## ScBi2TiO6 (R3)
SevenNet-l3i5 (machine-learned potential) results
volume of the unit cell (hexagonal axes, 30 atoms): 402.3 Å³

## D024 TiPt3 (P63/mmc)
MEAM (force field) results
volume of the unit cell: 245.3 Å³
number of atoms in the cell: 16

## Ag2Au (I4/mmm)
r²SCAN results
volume of the unit cell (6 atoms): 104.0 Å³

## CuAu-ordered CuInS2
r²SCAN+SOC results
volume of the unit cell: 84.83 Å³
number of atoms in the cell: 4

## trigonal Al1 Lu1 Mg2 Se5 (P-3m1, trigonal)
r²SCAN results
volume of the unit cell (18 atoms): 433.8 Å³

## BaCaZn2Pb2 (P-3m1)
HSE06 results
volume of the unit cell: 173.6 Å³
number of atoms in the cell: 6

## hexagonal Cu1 Nb3 Os2 Sn3 (P-62m, hexagonal)
r²SCAN results
volume of the unit cell: 155.3 Å³
number of atoms in the cell: 9

## triclinic Fe1 O32 Sn4 Zr11 (P1, triclinic)
r²SCAN results
volume of the unit cell (Z = 1): 563.5 Å³

## hexagonal Cl2 H1 Y1 (P63/mmc, hexagonal)
r²SCAN+D3(BJ) results
volume of the unit cell: 156.4 Å³
number of formula units Z: 2

## Ru2CoAl (P4/mmm)
optPBE-vdW results
volume of the unit cell: 52.30 Å³
number of atoms in the cell: 4

## CaMgGa4 (P6/mmm)
PBEsol results
volume of the unit cell: 116.4 Å³
number of formula units Z: 1
volume per atom: 19.39 Å³

## N1 Ti1
optB88-vdW results
volume of the unit cell: 76.53 Å³
number of atoms in the cell: 8

## rhombohedral Ca1 Nb1 Se3 (R-3, rhombohedral)
r²SCAN+rVV10 results
volume of the unit cell (hexagonal axes, 30 atoms): 773.1 Å³

## tetragonal Hf1 O6 Sr2 Zr1 (P4mm, tetragonal)
PBEsol results
volume of the unit cell: 139.5 Å³
number of formula units Z: 1

## tetragonal Ba2 In1 Mg4 Si3 (P-4m2, tetragonal)
r²SCAN results
volume of the unit cell: 252.9 Å³
number of formula units Z: 1

## rhombohedral Al4 As1 P2 Sb1 (R3m, rhombohedral)
PET-OMat-S (machine-learned potential) results
volume of the unit cell (hexagonal axes): 566.8 Å³
number of formula units Z: 3

## L21 Ru2TiSn
PBEsol results
volume of the unit cell: 240.8 Å³
number of atoms in the cell: 16

## cubic Mg1 P4 Zr3 (Pm-3m, cubic)
r²SCAN results
volume of the unit cell: 149.3 Å³
number of atoms in the cell: 8
volume per atom: 18.66 Å³

## Cs2SrCdCl6 (Fm-3m)
optB88-vdW results
volume of the unit cell: 1303 Å³
number of formula units Z: 4
volume per atom: 32.57 Å³

## rhombohedral Ga1 In4 P1 Sb4 (R3m, rhombohedral)
vdW-DF-cx results
volume of the unit cell (hexagonal axes): 979.9 Å³
number of atoms in the cell: 30

## A15 Nb3Si
PET-MAD-S 1.6 (machine-learned potential) results
volume of the unit cell: 133.5 Å³
number of atoms in the cell: 8
volume per atom: 16.68 Å³

## BiMn2SbO6 (Cm)
PBE results
volume of the unit cell: 261.6 Å³
number of atoms in the cell: 20

## cotunnite-type MgH2
PBE results
volume of the unit cell (Z = 4): 99.72 Å³

## CuPbF6 (P3)
PBEsol results
remark: doubtful
volume of the unit cell (24 atoms): 356.9 Å³
volume per atom: 14.87 Å³

## Si4CSn3 (Pm)
PBEsol results
volume of the unit cell: 172.9 Å³
number of atoms in the cell: 8

## monoclinic Be1 Cu2 Ge1 S1 Se3 (Cm, monoclinic)
PET-OMAD-S (machine-learned potential) results
volume of the unit cell: 305.4 Å³
number of atoms in the cell: 16
volume per atom: 19.09 Å³

## orthorhombic Cd1 Cs1 Mg1 Rb1 Sb2 (Pmm2, orthorhombic)
PBEsol+D3(BJ) results
volume of the unit cell: 192.5 Å³
number of formula units Z: 1
volume per atom: 32.08 Å³

## hexagonal LiI
MACE-MPA-0+D3(BJ) (machine-learned potential) results
volume of the unit cell (Z = 2): 123.5 Å³

## monoclinic Ca5 Ge9 In1 O24 (Cm, monoclinic)
HSE06 results
volume of the unit cell (156 atoms): 1828 Å³
volume per atom: 11.72 Å³

## V5Si4 (P41212)
r²SCAN results
volume of the unit cell (Z = 4): 475.2 Å³

## Si5Ge3 (P-43m)
PBEsol results
volume of the unit cell: 167.5 Å³
number of atoms in the cell: 8
volume per atom: 20.94 Å³

## WP (I41md)
rMS-RPBEl results
volume of the unit cell: 115.4 Å³
number of atoms in the cell: 8